r2SCAN with HSE06 band edges gives V(Ga) in GaInZnO4 [R3m] (remark: further charges may be stable) a N_unpaired (q = +1) of 2, a N_unpaired (q = -1) of 2, a N_unpaired (q = -2) of 1 and a N_unpaired (q = -3) of 0.00. r2SCAN with HSE06 band edges gives Ni on Cd's site in CdBeSe2 [Pna21] (remark: further charges may be stable) a N_unpaired (q = +1) of 3, a N_unpaired (q = 0) of 2 and a N_unpaired (q = -1) of 1.